{"compound": "monoclinic Rb2SrUSe4", "space_group": "P2/m", "method": "r2SCAN+rVV10", "DOS effective mass m_d* of the conduction band [m₀]": 2.5, "effective conduction band density of states (300 K) [cm^-3]": 1e+20, "energy distance to the next-lowest conduction band with the same spin orientation [eV]": 0.20, "energy distance to the bottom of the conduction band of opposite spin [eV]": 0.97, "hole effective mass m_h* [m₀]": 2.2, "hole DOS effective mass [m₀]": 2.3}
{"compound": "trigonal BaOsTeO6", "space_group": "P312", "method": "r2SCAN", "DOS effective mass m_d* of the conduction band [m₀]": 2.7, "effective conduction band density of states (300 K) [cm^-3]": 1.1e+20, "energy distance to the next-lowest conduction band with the same spin orientation [eV]": 0.46, "hole effective mass m_h* [m₀]": 0.82, "hole DOS effective mass [m₀]": 2.3, "effective density of states in the valence band at 300 K [cm^-3]": 8.8e+19}
{"compound": "rhombohedral AuOCl", "space_group": "R-3", "method": "r2SCAN", "DOS effective mass m_d* of the conduction band [m₀]": 1.9, "effective conduction band density of states (300 K) [cm^-3]": 6.6e+19, "E_CB2 − E_CB1 [eV]": 0.45, "hole effective mass m_h* [m₀]": 8.3, "hole DOS effective mass [m₀]": 16, "effective density of states in the valence band at 300 K [cm^-3]": 1.7e+21}
{"compound": "orthorhombic Na2NiRhF8", "space_group": "Cmmm", "method": "r2SCAN+U", "DOS effective mass m_d* of the conduction band [m₀]": 22, "effective conduction band density of states (300 K) [cm^-3]": 2.6e+21, "energy distance to the next-lowest conduction band with the same spin orientation [eV]": 1.96, "hole effective mass m_h* [m₀]": 3.9, "hole DOS effective mass [m₀]": 6.0, "effective density of states in the valence band at 300 K [cm^-3]": 3.7e+20}
{"compound": "BaCdSiSe4", "space_group": "Ama2", "method": "r2SCAN+rVV10", "DOS effective mass m_d* of the conduction band [m₀]": 0.51, "effective conduction band density of states (300 K) [cm^-3]": 9.1e+18, "E_CB2 − E_CB1 [eV]": 0.74, "hole effective mass m_h* [m₀]": 0.85, "hole DOS effective mass [m₀]": 1.1, "effective density of states in the valence band at 300 K [cm^-3]": 2.7e+19}
{"compound": "trigonal Ra3As2S8", "space_group": "P-3m1", "method": "r2SCAN+rVV10", "DOS effective mass m_d* of the conduction band [m₀]": 0.42, "effective conduction band density of states (300 K) [cm^-3]": 6.9e+18, "E_CB2 − E_CB1 [eV]": 0.55, "hole effective mass m_h* [m₀]": 0.92, "hole DOS effective mass [m₀]": 1.8, "effective density of states in the valence band at 300 K [cm^-3]": 5.9e+19}
{"compound": "monoclinic Cs2Mn(SO4)2·6H2O", "space_group": "P2_1/c", "method": "r2SCAN+U", "DOS effective mass m_d* of the conduction band [m₀]": 0.32, "effective conduction band density of states (300 K) [cm^-3]": 4.5e+18, "energy distance to the next-lowest conduction band with the same spin orientation [eV]": 0.78, "energy distance to the bottom of the conduction band of opposite spin [eV]": 0.14, "hole DOS effective mass [m₀]": 12, "effective density of states in the valence band at 300 K [cm^-3]": 1e+21}
{"compound": "tetragonal BaSr2In2O6", "space_group": "I4/mmm", "method": "r2SCAN", "DOS effective mass m_d* of the conduction band [m₀]": 0.39, "effective conduction band density of states (300 K) [cm^-3]": 6.2e+18, "E_CB2 − E_CB1 [eV]": 1.71, "hole effective mass m_h* [m₀]": 0.94, "hole DOS effective mass [m₀]": 2.3, "effective density of states in the valence band at 300 K [cm^-3]": 8.6e+19}
{"compound": "rhombohedral K4Ac3US8", "space_group": "R-3m", "method": "r2SCAN+rVV10", "DOS effective mass m_d* of the conduction band [m₀]": 0.61, "effective conduction band density of states (300 K) [cm^-3]": 1.2e+19, "energy distance to the next-lowest conduction band with the same spin orientation [eV]": 0.07, "hole effective mass m_h* [m₀]": 4.0, "hole DOS effective mass [m₀]": 5.7, "effective density of states in the valence band at 300 K [cm^-3]": 3.4e+20}
{"compound": "orthorhombic KSnO(AsO4)", "space_group": "Pna2_1", "method": "r2SCAN", "DOS effective mass m_d* of the conduction band [m₀]": 0.40, "effective conduction band density of states (300 K) [cm^-3]": 6.4e+18, "E_CB2 − E_CB1 [eV]": 0.86, "hole effective mass m_h* [m₀]": 3.7, "hole DOS effective mass [m₀]": 5.8, "effective density of states in the valence band at 300 K [cm^-3]": 3.5e+20}
{"compound": "cubic Cs2KRuCl6", "space_group": "Fm-3m", "method": "r2SCAN+rVV10", "DOS effective mass m_d* of the conduction band [m₀]": 3.4, "effective conduction band density of states (300 K) [cm^-3]": 1.6e+20, "energy distance to the next-lowest conduction band with the same spin orientation [eV]": 1.59, "energy distance to the bottom of the conduction band of opposite spin [eV]": 1.20, "hole effective mass m_h* [m₀]": 6.1, "hole DOS effective mass [m₀]": 5.7}
{"compound": "monoclinic K3MnN3", "space_group": "C2/m", "method": "r2SCAN", "DOS effective mass m_d* of the conduction band [m₀]": 3.4, "effective conduction band density of states (300 K) [cm^-3]": 1.6e+20, "E_CB2 − E_CB1 [eV]": 0.35, "hole effective mass m_h* [m₀]": 8.5, "hole DOS effective mass [m₀]": 11, "effective density of states in the valence band at 300 K [cm^-3]": 9.3e+20}